Formula  Symmetry  Method  Result
rhombohedral CaMn2SnO6  R3  r²SCAN+U  effective density of states at the valence band edge at room temperature 7.1e+19 per cm³; VB1–VB2 splitting in the spin channel of the VBM 0.24 eV; absolute energy difference between the majority- and minority-spin VBMs 1.82 eV
monoclinic Cs2PuBr4F2  C2/m  r²SCAN+rVV10  effective density of states at the valence band edge at room temperature 4.1e+19 per cm³; VB1–VB2 splitting in the spin channel of the VBM 0.03 eV; absolute energy difference between the majority- and minority-spin VBMs 0.42 eV
triclinic CsCuICl6  P1  r²SCAN+rVV10  effective density of states at the valence band edge at room temperature 2.1e+20 per cm³; VB1–VB2 splitting in the spin channel of the VBM 0.25 eV; absolute energy difference between the majority- and minority-spin VBMs 0.19 eV
rhombohedral Mg2Am3Sb3O14  R-3m  r2SCAN  effective density of states at the valence band edge at room temperature 1.8e+20 per cm³; VB1–VB2 splitting in the spin channel of the VBM 0.00 eV; absolute energy difference between the majority- and minority-spin VBMs 2.81 eV
orthorhombic Gd5Lu3O12  I2_12_12_1  r2SCAN  effective density of states at the valence band edge at room temperature 2.5e+20 per cm³; VB1–VB2 splitting in the spin channel of the VBM 0.00 eV; absolute energy difference between the majority- and minority-spin VBMs 0.09 eV
cyanochroite (K2Cu(SO4)2·6H2O)  -  r2SCAN  effective density of states at the valence band edge at room temperature 1.1e+21 per cm³; VB1–VB2 splitting in the spin channel of the VBM 0.00 eV; absolute energy difference between the majority- and minority-spin VBMs 0.65 eV
CrP2O6  C2/c  r²SCAN+U  effective density of states at the valence band edge at room temperature 6.3e+20 per cm³; VB1–VB2 splitting in the spin channel of the VBM 0.00 eV; absolute energy difference between the majority- and minority-spin VBMs 0.39 eV
triclinic Ba(PF6)2  P1  r²SCAN+rVV10  effective density of states at the valence band edge at room temperature 4.3e+21 per cm³; energy separation ΔE to the next valence band 0.01 eV
monoclinic BaCuCrF7  Cc  r²SCAN+U  effective density of states at the valence band edge at room temperature 9e+20 per cm³; VB1–VB2 splitting in the spin channel of the VBM 0.12 eV; absolute energy difference between the majority- and minority-spin VBMs 0.71 eV
Cs2NiCo3F12  C2/m  r²SCAN+U  effective density of states at the valence band edge at room temperature 1.4e+21 per cm³; VB1–VB2 splitting in the spin channel of the VBM 0.02 eV; absolute energy difference between the majority- and minority-spin VBMs 0.36 eV
monoclinic RbBa2PuO6  P2_1/c  r2SCAN  effective density of states at the valence band edge at room temperature 1.5e+20 per cm³; VB1–VB2 splitting in the spin channel of the VBM 0.00 eV; absolute energy difference between the majority- and minority-spin VBMs 0.12 eV
Sr6InCr(BO3)6  R-3  r²SCAN+U  effective density of states at the valence band edge at room temperature 1.1e+21 per cm³; VB1–VB2 splitting in the spin channel of the VBM 0.00 eV; absolute energy difference between the majority- and minority-spin VBMs 0.51 eV
Fr2EuCl4  I4/mmm  r²SCAN+rVV10  effective density of states at the valence band edge at room temperature 1.6e+21 per cm³; VB1–VB2 splitting in the spin channel of the VBM 0.00 eV
monoclinic EuCl3·6H2O  P2/c  r²SCAN+rVV10  effective density of states at the valence band edge at room temperature 7.8e+20 per cm³; VB1–VB2 splitting in the spin channel of the VBM 0.00 eV; absolute energy difference between the majority- and minority-spin VBMs 0.09 eV
triclinic Li3Ni3FeO8  P-1  r²SCAN+U  effective density of states at the valence band edge at room temperature 3.3e+19 per cm³; VB1–VB2 splitting in the spin channel of the VBM 0.04 eV; absolute energy difference between the majority- and minority-spin VBMs 0.36 eV
monoclinic Mn3Fe2O8  C2/m  r²SCAN+U  effective density of states at the valence band edge at room temperature 2.1e+20 per cm³; VB1–VB2 splitting in the spin channel of the VBM 0.16 eV; absolute energy difference between the majority- and minority-spin VBMs 0.96 eV
Ba2SrCr2O8  P1  r²SCAN+U  effective density of states at the valence band edge at room temperature 3.1e+20 per cm³; VB1–VB2 splitting in the spin channel of the VBM 0.07 eV; absolute energy difference between the majority- and minority-spin VBMs 2.38 eV
monoclinic Zn2MnSiO6  P2_1  r²SCAN+U  effective density of states at the valence band edge at room temperature 4.8e+20 per cm³; VB1–VB2 splitting in the spin channel of the VBM 0.00 eV; absolute energy difference between the majority- and minority-spin VBMs 0.36 eV
monoclinic Bi2MgVO6  P2_1/c  r²SCAN+U  effective density of states at the valence band edge at room temperature 9.7e+19 per cm³; VB1–VB2 splitting in the spin channel of the VBM 0.05 eV; absolute energy difference between the majority- and minority-spin VBMs 0.76 eV
cubic NaEuHgSb  F-43m  r²SCAN+rVV10  effective density of states at the valence band edge at room temperature 1.6e+20 per cm³; VB1–VB2 splitting in the spin channel of the VBM 0.26 eV; absolute energy difference between the majority- and minority-spin VBMs 0.62 eV
rhombohedral Yb2(CN2)3  R-3c  r2SCAN  effective density of states at the valence band edge at room temperature 3.4e+19 per cm³; VB1–VB2 splitting in the spin channel of the VBM 0.07 eV; absolute energy difference between the majority- and minority-spin VBMs 0.18 eV
triclinic V4O3F9  P1  r²SCAN+U  effective density of states at the valence band edge at room temperature 3.7e+20 per cm³; VB1–VB2 splitting in the spin channel of the VBM 0.00 eV; absolute energy difference between the majority- and minority-spin VBMs 2.52 eV
orthorhombic RbZnMoF6  Imma  r²SCAN+U  effective density of states at the valence band edge at room temperature 2.7e+20 per cm³; VB1–VB2 splitting in the spin channel of the VBM 0.09 eV; absolute energy difference between the majority- and minority-spin VBMs 1.39 eV
SmMnO3  Pnma  r²SCAN+U  effective density of states at the valence band edge at room temperature 1.1e+20 per cm³; VB1–VB2 splitting in the spin channel of the VBM 0.55 eV; absolute energy difference between the majority- and minority-spin VBMs 1.72 eV